First-principles data

Crystal, Space group, Method, Largest spin moment within a sphere [μB]
MgIr2O6, P42/mnm, r2SCAN, 0.38
Ca2InRuO6, "C2/m, #12", r2SCAN, 1.59
EuMg2Bi2, "P-3m1, #164", r2SCAN+rVV10, 6.95
TlYbS2, R-3m, r2SCAN, 0.71
Ti6RhIr, "Cmmm, #65", r2SCAN, 1.15
Sc8Fe2Rh, "C2/m, #12", r2SCAN, 1.90
AgZrGe2O7, "C2, #5", r2SCAN, 0.46